Calculated properties

## niobium cobalt germanide (NbCoGe) (Pnma)
r2SCAN results
bulk modulus B: 189 GPa

## Na2AlBO4 (I-4), no spin
r2SCAN results
bulk modulus B: 112 GPa

## Y9Sb5O5 (P4/n)
r2SCAN+rVV10 results
bulk modulus B: 88 GPa

## MnCoZn2 intermetallic (I4/mmm)
r2SCAN results
bulk modulus B: 119 GPa

## CrB3 (R-3m)
r2SCAN results
bulk modulus B: 294 GPa

## Sc2W5B7 (Cmcm)
r2SCAN results
bulk modulus B: 290 GPa

## Sc2TaCo2 intermetallic (Immm)
r2SCAN results
bulk modulus B: 118 GPa

## Sr5CaGe2O2 (I4/mmm)
MACE-MPA-0 (machine-learned potential) results
bulk modulus B: 51 GPa

## Be2Si2P3Sb (C2)
PET-OMAD-S (machine-learned potential) results
bulk modulus B: 83 GPa

## In3BNP3 (Cm)
MACE-MPA-0 (machine-learned potential) results
bulk modulus B: 66 GPa

## Ca5Au4Ga (P4/mmm)
r2SCAN results
bulk modulus B: 53 GPa

## YIr3Ga2 (P6/mmm)
r2SCAN results
bulk modulus B: 195 GPa

## Pd8Zn intermetallic (I4/mmm)
r2SCAN results
bulk modulus B: 181 GPa

## lanthanum arsenide (LaAs5) (P21/m)
r2SCAN results
bulk modulus B: 52 GPa

## YTi4N6 (Cmcm)
r2SCAN results
bulk modulus B: 238 GPa

## AuAl (P21/m)
PBEsol results
bulk modulus B: 119 GPa

## Ta6VMo (I4/mmm)
r2SCAN results
bulk modulus B: 199 GPa

## scandium ruthenium boride (ScRu4B4) (I41/acd)
r2SCAN results
bulk modulus B: 265 GPa

## CaCu2Sn2 intermetallic (C2/m)
r2SCAN results
bulk modulus B: 69 GPa

## Ruddlesden-Popper strontium orthotitanate (I4/mmm)
r2SCAN results
bulk modulus B: 139 GPa

## barium lanthanum tantalum oxide (Ba2LaTaO6) (C2/m)
r2SCAN results
bulk modulus B: 132 GPa

## NaLi2AcP2 (P-3m1)
PBEsol results
bulk modulus B: 53 GPa

## magnesium cadmium iron oxide (MgCdFe4O8) (F-43m)
r2SCAN+U results
bulk modulus B: 171 GPa

## NbPtGa intermetallic (F-43m)
PET-OMAD-S (machine-learned potential) results
bulk modulus B: 165 GPa